Simulation summary

crystal	symmetry	case	method	remark	result
orthorhombic ZnGeN2	Pna21	N on Ge's site	r2SCAN with HSE06 band edges	-	trap level Et − Ev (0/+1) 1.77 eV; donor ionization energy (0/+1) 1.48 eV; acceptor ionization energy (-1/0) 2.54 eV; trap depth Ec − Et (-1/0) 0.71 eV
monoclinic IrRhTi2As2	Pm	substitutional O impurity at the As site (OAs), Wyckoff position 1a (0.37, 0, 0.12)	hybrid DFT (HSE06)	-	trap level Et − Ev (-2/-1) 0.98 eV; trap depth Ec − Et (-2/-1) 0.75 eV; trap level Et − Ev (-3/-2) 1.38 eV; trap depth Ec − Et (-3/-2) 0.35 eV
tetragonal Pd2La2O5	P42/m	vacant La site (VLa)	r2SCAN with HSE06 band edges	further charges may be stable	trap level Et − Ev (-3/-2) 1.06 eV; trap depth Ec − Et (-3/-2) 1.82 eV
rhombohedral BiKS2	R-3m	Bi self-interstitial (Bi(i))	hybrid DFT (HSE06)	-	trap level Et − Ev (+4/+5) 0.12 eV; trap depth Ec − Et (+4/+5) 2.01 eV; trap level Et − Ev (+3/+4) 0.13 eV; trap depth Ec − Et (+3/+4) 2.01 eV; trap level Et − Ev (+1/+3) 1.01 eV; trap depth Ec − Et (+1/+3) 1.13 eV
monoclinic HfO2	P21/c	Ba–Zr complex (BaHf–ZrHf)	DFT (r2SCAN)	the host may rearrange around Ba_Hf–Zr_Hf(+1); a lower state of Ba_Hf–Zr_Hf(+1) may be missing; the host may rearrange around Ba_Hf–Zr_Hf(0)	trap level Et − Ev (0/+1) 0.07 eV
AlN	-	substitutional Sn impurity at the Al site (SnAl)	DFT (r2SCAN)	-	trap level Et − Ev (-1/+1) 3.93 eV
ilmenite-type NbLiO3	-	Li self-interstitial (Li(i))	r2SCAN with HSE06 band edges	further charges may be stable	trap level Et − Ev (0/+1) 4.59 eV; donor ionization energy (0/+1) 0.91 eV
Bi6TeO12	R-3	C on O's site, site 18f at 0.04 0.17 0.88	r2SCAN+rVV10 with HSE06 band edges	further charges may be stable	trap level Et − Ev (+1/+2) 1.97 eV; trap depth Ec − Et (+1/+2) 1.55 eV; trap level Et − Ev (-2/+1) 2.00 eV; trap depth Ec − Et (-2/+1) 1.52 eV
rock-salt CaSe	Fm-3m	Na on Ca's site	r2SCAN+rVV10 with HSE06 band edges	further charges may be stable	acceptor ionization energy (-1/0) 0.26 eV; trap depth Ec − Et (-1/0) 2.71 eV
trigonal HoLi3Sb2	P-3m1	substitutional Te impurity at the Sb site (TeSb)	r2SCAN with HSE06 band edges	4f levels left out	trap level Et − Ev (0/+1) 0.13 eV; donor ionization energy (0/+1) 0.01 eV
triclinic Y2BaSi2O7F2	P-1	substitutional P impurity at the Si site (PSi), Wyckoff site 2i, x = 0.37, y = 0.75, z = 0.57	DD-RSH-CAM	-	trap level Et − Ev (-1/+1) 7.18 eV; trap depth Ec − Et (-1/+1) 1.86 eV; trap level Et − Ev (-3/-1) 7.47 eV; trap depth Ec − Et (-3/-1) 1.57 eV
monoclinic Ga2Te5	Cc	vacant Te site (VTe), Wyckoff position 4a (0.0, 0.24, 0.73)	DD-RSH-CAM	further charges may be stable	trap level Et − Ev (0/+2) 0.07 eV; trap depth Ec − Et (0/+2) 1.21 eV